Task: estimate the r2SCAN + spin-orbit coupling result for TlNaK2Br4 (P2/m).
Answer: r²SCAN energy gap with spin-orbit interaction 3.74 eV

Q: What does r2SCAN + spin-orbit coupling give for La2AgSbS5 (Cmc21)?
A: The r²SCAN energy gap with spin-orbit interaction is 0.55 eV.

Q: What does r2SCAN + spin-orbit coupling give for VAg3O4 (Pmn21)?
A: The r²SCAN energy gap with spin-orbit interaction is 1.06 eV.

Task: estimate the r2SCAN + spin-orbit coupling result for WInO4F (C2/m).
Answer: r²SCAN energy gap with spin-orbit interaction 5.01 eV

Task: estimate the r2SCAN + spin-orbit coupling result for TlBH4 (Imm2).
Answer: r²SCAN energy gap with spin-orbit interaction 3.44 eV

Q: What does r2SCAN + spin-orbit coupling give for C13H6S12 (P-1)?
A: The r²SCAN energy gap with spin-orbit interaction is 1.02 eV.

Q: What does r2SCAN + spin-orbit coupling give for CaLaAgTe3 (P21/m)?
A: The r²SCAN energy gap with spin-orbit interaction is 0.81 eV.

Task: estimate the r2SCAN + spin-orbit coupling result for C6H3N3O2S (P21/c).
Answer: r²SCAN energy gap with spin-orbit interaction 2.38 eV

Task: estimate the r2SCAN + spin-orbit coupling result for Hf3CeO8 (P-1).
Answer: r²SCAN energy gap with spin-orbit interaction 2.30 eV

Q: What does r2SCAN + spin-orbit coupling give for K2NaHTe (P4/mmm)?
A: The r²SCAN energy gap with spin-orbit interaction is 2.00 eV.

Task: estimate the r2SCAN + spin-orbit coupling result for LiSb3O8 (P21/c).
Answer: r²SCAN energy gap with spin-orbit interaction 1.97 eV

Q: What does r2SCAN + spin-orbit coupling give for SrLi4Sb2 (R-3m)?
A: The r²SCAN energy gap with spin-orbit interaction is 0.86 eV.

Q: What does r2SCAN + spin-orbit coupling give for AlOsCoTi (F-43m)?
A: The r²SCAN energy gap with spin-orbit interaction is 0.16 eV.

Q: What does r2SCAN + spin-orbit coupling give for Na7O2At3 (I4/mmm)?
A: The r²SCAN energy gap with spin-orbit interaction is 2.10 eV.

Q: What does r2SCAN + spin-orbit coupling give for MoTeSe (P-6m2)?
A: The r²SCAN energy gap with spin-orbit interaction is 0.41 eV.

Q: What does r2SCAN + spin-orbit coupling give for BaCN2 (P3121)?
A: The r²SCAN energy gap with spin-orbit interaction is 3.48 eV.

Task: estimate the r2SCAN + spin-orbit coupling result for Sc2TlKS4 (P-6m2).
Answer: r²SCAN energy gap with spin-orbit interaction 1.58 eV

Task: estimate the r2SCAN + spin-orbit coupling result for Al3RbCs2F12 (R-3m).
Answer: r²SCAN energy gap with spin-orbit interaction 8.00 eV

Task: estimate the r2SCAN + spin-orbit coupling result for C10H16N2O4 (P21/c).
Answer: r²SCAN energy gap with spin-orbit interaction 3.24 eV

Q: What does r2SCAN + spin-orbit coupling give for Na8Sb2S (C2/m)?
A: The r²SCAN energy gap with spin-orbit interaction is 0.86 eV.

Q: What does r2SCAN + spin-orbit coupling give for BiLuCa2O6 (P21/c)?
A: The r²SCAN energy gap with spin-orbit interaction is 2.42 eV.

Task: estimate the r2SCAN + spin-orbit coupling result for H2S (I41/acd).
Answer: r²SCAN energy gap with spin-orbit interaction 3.55 eV

Task: estimate the r2SCAN + spin-orbit coupling result for AlLi2H5 (Cmcm).
Answer: r²SCAN energy gap with spin-orbit interaction 3.52 eV

Q: What does r2SCAN + spin-orbit coupling give for PbCdCl4 (C2/m)?
A: The r²SCAN energy gap with spin-orbit interaction is 3.45 eV.